Computed values

According to Boltzmann equation in r2SCAN+rVV10, with Cd's mass set to 200.6, CsLiCdTe2 in I-4m2 (temperature: 300, mass of: Cd, mass: 200.6) has a r2SCAN Boltzmann-transport lattice thermal conductivity κ_lat at 300 K, averaged over x, y and z, with the mass of one element artificially changed of 1.18 W m⁻¹ K⁻¹, a r2SCAN Boltzmann-transport lattice thermal conductivity κ_l along the best-conducting direction at 300 K after mass substitution on one element of 1.38 W m⁻¹ K⁻¹, a κ_lat along the lowest-conductivity axis (T = 300 K, BTE, r²SCAN, mass of one atomic species changed) of 0.77 W m⁻¹ K⁻¹, a lattice thermal conductivity anisotropy κ_max/κ_min at 300 K with one element's mass changed (BTE, r2SCAN) of 1.79, a direction-averaged κ_L at 300 K without isotope scattering (r2SCAN phonon BTE, modified atomic mass for one element) of 1.19 W m⁻¹ K⁻¹ and an average frequency-normalised phonon broadening at 300 K from Boltzmann transport in r2SCAN with a modified mass for one element of 2.80 %.